First-principles data

Formula; Space group; Theory; Result
CuAlNCl; R3m, No. 160; PBE; "cell volume (hexagonal axes, Z = 3) 211.9 Å³; volume per atom 17.66 Å³"
NaPF₆; R-3, No. 148; r2SCAN; "unit cell volume (hexagonal axes, 24 atoms) 301.9 Å³; volume per atom 12.58 Å³"
MgHgTe2; Amm2; r2SCAN; "volume of the unit cell 1108 Å³; number of formula units Z 8"
PbMoCSn; Pmm2, No. 25; PBE; "cell volume 89.87 Å³; number of atoms in the cell 4"